Calculated properties

With r2SCAN+rVV10, we obtain for KGaGeTe3 in Cmcm an interband ε2 (0.5 eV) of 0.15, an interband ε2 (0.75 eV) of 7.1, an interband ε2 (1 eV) of 4.0, an interband ε2 (1.25 eV) of 3.1, an interband ε2 (1.5 eV) of 4.3 and an interband ε2 (2 eV) of 6.0.
Calculations on BaCaAuSi3 in Fmmm with r2SCAN yield an interband ε2 (3 eV) of 13 and an interband ε2 (5 eV) of 7.3.
With r2SCAN, we obtain for Zr2Au2In in P4/mbm an interband ε2 (3 eV) of 14 and an interband ε2 (5 eV) of 7.4.
Calculations on CaPd4 in No. 74 with r2SCAN yield an interband ε2 (3 eV) of 10 and an interband ε2 (5 eV) of 5.7.
Calculations on Sr2Zn17 in No. 166 with r2SCAN yield an interband ε2 (0.5 eV) of 144, an interband ε2 (0.75 eV) of 77, an interband ε2 (1 eV) of 44, an interband ε2 (1.25 eV) of 32, an interband ε2 (1.5 eV) of 33 and an interband ε2 (2 eV) of 32.
Calculations on Hg3Ga2I2 in P2/m with r2SCAN+rVV10 yield an interband ε2 (3 eV) of 9.8 and an interband ε2 (5 eV) of 7.2.
Calculations on Ca2Pt3Ge4 in No. 64 with r2SCAN yield an interband ε2 (3 eV) of 9.7 and an interband ε2 (5 eV) of 8.0.
With r2SCAN, we obtain for Ba2Pt8Ge in No. 38 an interband ε2 (3 eV) of 13 and an interband ε2 (5 eV) of 5.9.
With r2SCAN, we obtain for Hf8Pd3Zn in No. 123 an interband ε2 (0.5 eV) of 53, an interband ε2 (0.75 eV) of 33, an interband ε2 (1 eV) of 26, an interband ε2 (1.25 eV) of 26, an interband ε2 (1.5 eV) of 23 and an interband ε2 (2 eV) of 24.
Calculations on Gd3Ni2 in C2/m with r2SCAN yield an interband ε2 (0.5 eV) of 67, an interband ε2 (0.75 eV) of 50, an interband ε2 (1 eV) of 31, an interband ε2 (1.25 eV) of 24, an interband ε2 (1.5 eV) of 23 and an interband ε2 (2 eV) of 18.
With r2SCAN, we obtain for La3Au4Ge4 in Immm an interband ε2 (3 eV) of 13 and an interband ε2 (5 eV) of 8.9.
Calculations on BaCaCuSb2 in Cmc21 with r2SCAN+rVV10 yield an interband ε2 (3 eV) of 9.2 and an interband ε2 (5 eV) of 7.2.
Calculations on Ca2CuAl7 in No. 115 with r2SCAN yield an interband ε2 (0.5 eV) of 26, an interband ε2 (0.75 eV) of 46, an interband ε2 (1 eV) of 32, an interband ε2 (1.25 eV) of 26, an interband ε2 (1.5 eV) of 26 and an interband ε2 (2 eV) of 32.
With r2SCAN, we obtain for Sc4Ni3Zn in No. 123 an interband ε2 (3 eV) of 11 and an interband ε2 (5 eV) of 8.1.
Calculations on Ni8Au in No. 139 with r2SCAN yield an interband ε2 (0.5 eV) of 66, an interband ε2 (0.75 eV) of 40, an interband ε2 (1 eV) of 31, an interband ε2 (1.25 eV) of 31, an interband ε2 (1.5 eV) of 29 and an interband ε2 (2 eV) of 18.
With r2SCAN, we obtain for SrMg2Sn2 in No. 11 an interband ε2 (3 eV) of 22 and an interband ε2 (5 eV) of 4.4.
With r2SCAN, we obtain for ScCoIrSi2 in No. 119 an interband ε2 (3 eV) of 12 and an interband ε2 (5 eV) of 8.0.
Calculations on SrCa8Pd6 in No. 148 with r2SCAN yield an interband ε2 (0.5 eV) of 34, an interband ε2 (0.75 eV) of 41, an interband ε2 (1 eV) of 51, an interband ε2 (1.25 eV) of 30, an interband ε2 (1.5 eV) of 16 and an interband ε2 (2 eV) of 8.9.
With r2SCAN, we obtain for RuPtP in No. 62 an interband ε2 (3 eV) of 14 and an interband ε2 (5 eV) of 9.4.
Calculations on Y8GeSe3S3 in No. 166 with r2SCAN yield an interband ε2 (0.5 eV) of 67, an interband ε2 (0.75 eV) of 27, an interband ε2 (1 eV) of 19, an interband ε2 (1.25 eV) of 13, an interband ε2 (1.5 eV) of 12 and an interband ε2 (2 eV) of 6.1.
Calculations on NbRhPt4 in No. 12 with r2SCAN yield an interband ε2 (0.5 eV) of 135, an interband ε2 (0.75 eV) of 86, an interband ε2 (1 eV) of 53, an interband ε2 (1.25 eV) of 42, an interband ε2 (1.5 eV) of 39 and an interband ε2 (2 eV) of 33.
Calculations on Nb2PdCu in No. 123 with r2SCAN yield an interband ε2 (3 eV) of 13 and an interband ε2 (5 eV) of 10.
Calculations on Mg2Cu3Au4 in No. 12 with r2SCAN yield an interband ε2 (3 eV) of 8.4 and an interband ε2 (5 eV) of 4.6.
With r2SCAN, we obtain for Sc4MgPt5 in No. 123 an interband ε2 (0.5 eV) of 73, an interband ε2 (0.75 eV) of 21, an interband ε2 (1 eV) of 15, an interband ε2 (1.25 eV) of 11, an interband ε2 (1.5 eV) of 10 and an interband ε2 (2 eV) of 8.1.
Calculations on Ca5Hg3 in No. 140 with r2SCAN yield an interband ε2 (0.5 eV) of 100, an interband ε2 (0.75 eV) of 43, an interband ε2 (1 eV) of 31, an interband ε2 (1.25 eV) of 21, an interband ε2 (1.5 eV) of 14 and an interband ε2 (2 eV) of 9.5.
Calculations on Pd12AuIn3 in No. 123 with r2SCAN yield an interband ε2 (3 eV) of 10 and an interband ε2 (5 eV) of 5.6.
Calculations on Nb6ZnSn in No. 65 with r2SCAN yield an interband ε2 (0.5 eV) of 62, an interband ε2 (0.75 eV) of 52, an interband ε2 (1 eV) of 49, an interband ε2 (1.25 eV) of 43, an interband ε2 (1.5 eV) of 38 and an interband ε2 (2 eV) of 31.
Calculations on PtAuZn2 in No. 25 with r2SCAN yield an interband ε2 (3 eV) of 8.7 and an interband ε2 (5 eV) of 5.9.
Calculations on KPuN2 in R-3m with r2SCAN yield an interband ε2 (0.5 eV) of 8.9, an interband ε2 (0.75 eV) of 12, an interband ε2 (1 eV) of 13, an interband ε2 (1.25 eV) of 5.4, an interband ε2 (1.5 eV) of 2.9 and an interband ε2 (2 eV) of 2.2.
Calculations on Fe2NbGa in P4/mmm with r2SCAN yield an interband ε2 (0.5 eV) of 38, an interband ε2 (0.75 eV) of 37, an interband ε2 (1 eV) of 40, an interband ε2 (1.25 eV) of 30, an interband ε2 (1.5 eV) of 37 and an interband ε2 (2 eV) of 31.
Calculations on Pd2PtZn4 in No. 65 with r2SCAN yield an interband ε2 (0.5 eV) of 56, an interband ε2 (0.75 eV) of 52, an interband ε2 (1 eV) of 55, an interband ε2 (1.25 eV) of 33, an interband ε2 (1.5 eV) of 21 and an interband ε2 (2 eV) of 11.
Calculations on SrCo4Si6 in No. 121 with r2SCAN yield an interband ε2 (0.5 eV) of 31, an interband ε2 (0.75 eV) of 11, an interband ε2 (1 eV) of 6.2, an interband ε2 (1.25 eV) of 7.8, an interband ε2 (1.5 eV) of 10 and an interband ε2 (2 eV) of 18.